Simulation summary

[HSE06] Cu₂CdGeS₄ (1 0 0) surface [I-42m, tetragonal], 10.9 Å thick film: conduction band minimum below the vacuum level = 4.90 eV
[r2SCAN] α-Ge₃N₄ (11-20) surface, top layer a half layer of N, then Ge, from the bulk band edges: conduction band minimum below the vacuum level = 4.87 eV
[r²SCAN+rVV10] CuCd2GaSe4 [I-42m], (101) surface, ending in half a plane of Cu over Se, from the bulk band edges: conduction band minimum below the vacuum level = 4.75 eV
[vdW-DF3-opt2] NiS₂ [P2₁/c, monoclinic], atomically thin sheet, 4L: conduction band minimum below the vacuum level = 4.87 eV
[HSE06] TiSn2O4 [P42/mbc], (100) surface, ending in Sn (out of SnO2) over 2 O (out of SnO2) and Sn, from the bulk band edges: conduction band minimum below the vacuum level = 2.76 eV
[HSE06] MgIn₂N₂ (10-14) surface [R-3m, rhombohedral], top layer In, then N, from the bulk band edges: conduction band minimum below the vacuum level = 3.20 eV
[HSE06] CaAgF3 [Pnma], (100) surface, ending in 2 F over AgF, from the bulk band edges: conduction band minimum below the vacuum level = 3.10 eV
[HSE06] Sr₂SiTe₂S₂ (1 0 -4) surface [P2₁/m, monoclinic], top layer Sr₀.₅Te₀.₅ (out of Sr₂SiTe₂S₂), then a half layer of Sr₂SiTe₂S₂, Sr₁.₅SiTe₁.₅S₂ (out of Sr₂SiTe₂S₂) and Sr₂SiTe₂S₂, from the bulk band edges: conduction band minimum below the vacuum level = 1.92 eV
[HSE06] Ba₅Ru₂O₁₀ (0001) surface [P6₃/mmc, hexagonal], top layer a half layer of O, then Ba, from the bulk band edges: conduction band minimum below the vacuum level = 1.13 eV
[r²SCAN+rVV10] C₁₄H₁₆N₂O₈Zn (1 2 0) surface [P-1, triclinic], top layer HO, then H, from the bulk band edges: conduction band minimum below the vacuum level = 3.97 eV
[r2SCAN] CuZnF₄ (1 1 0) surface [C2/c, monoclinic], top layer F, then a half layer of Cu and F, from the bulk band edges: conduction band minimum below the vacuum level = 5.40 eV
[r²SCAN+rVV10] In₂GeSe (1 0 1) surface [I-42d, tetragonal], top layer a half layer of In, then Se, from the bulk band edges: conduction band minimum below the vacuum level = 4.77 eV
[HSE06] KTbS₂ (11-20) surface [R-3m, rhombohedral], 8.0 Å thick film: conduction band minimum below the vacuum level = 1.90 eV
[r²SCAN+SOC] LiLuTe2 [R-3m], (11-20) surface, 10.5 Å film: conduction band minimum below the vacuum level = 3.59 eV
[HSE06] B-Ta₂O₅ (0 0 1) surface, 13.4 Å thick film: conduction band minimum below the vacuum level = 5.47 eV [expt.: Ta2O5 (phase not stated): surface electron affinity = 3.3 eV]
[HSE06] SrCaSiO4 [P21/m], (001) surface, ending in Sr over O, from the bulk band edges: conduction band minimum below the vacuum level = -1.71 eV
[r2SCAN] MgZn₂S₃ (1 1 0) surface [Cmc2₁, orthorhombic], top layer Zn₂S₂, then MgZnS₂, from the bulk band edges: conduction band minimum below the vacuum level = 3.33 eV
[r2SCAN] KSb₂(PO₄)(SO₄)₂ (0 1 0) surface [P-1, triclinic], top layer a half layer of O, then a half layer of O and OS, from the bulk band edges: conduction band minimum below the vacuum level = 3.08 eV
[r2SCAN] SrCu₂GeS₄ (10-10) surface [P3₂21, trigonal], top layer a half layer of S, then Ge, from the bulk band edges: conduction band minimum below the vacuum level = 3.40 eV
[HSE06] rosiaite-type SrSb₂O₆ (0001) surface, top layer a half layer of Sr, then 3 O, from the bulk band edges: conduction band minimum below the vacuum level = 1.22 eV
[HSE06] Na₃SbO₃ (1 1 0) surface [I-43m, cubic], top layer 2 Na, then 2 O, from the bulk band edges: conduction band minimum below the vacuum level = 0.38 eV
[r2SCAN] LaAlO₃ (0 1 0) surface [C2/c, monoclinic], 9.8 Å thick film: conduction band minimum below the vacuum level = 2.06 eV
[HSE06] NiNb2O6 [Pbcn], (110) surface, ending in O over O and NiNb, from the bulk band edges: conduction band minimum below the vacuum level = 3.41 eV
[HISS+SOC] YAlN₂ (1 0 0) surface [Pna2₁, orthorhombic], 11.9 Å thick film: conduction band minimum below the vacuum level = 1.32 eV